{"compound": "tetragonal CoGa₁₀", "space_group": "No. 123", "method": "r2SCAN", "conventional cell volume (Z = 1) [Å³]": 185.0, "volume per atom [Å³]": 16.82}
{"compound": "wurtzite boron monophosphide", "method": "SCAN", "unit-cell volume (Z = 2) [Å³]": 46.22, "volume per atom [Å³]": 11.56}